Simulation summary

Formula  Symmetry  System  Theory  Result
ScN  P63mc  on the lattice of GaN  DFT-PBEsol  mean distance to the nearest neighbour 1.939 Å; mean distance from the Sc site to its 4 nearest neighbours 1.947 Å
CaGaAl₂As (112̄0) surface  P3m1  8.5 Å film  DFT-PBE  mean distance to the nearest neighbour 2.657 Å; distance between the film's outermost nuclei 7.208 Å; shortest distance between two atoms 2.541 Å